r2SCAN run on Co₄FeNi₃ (Pm) finished: conventional cell volume (8 atoms) = 86.27 Å³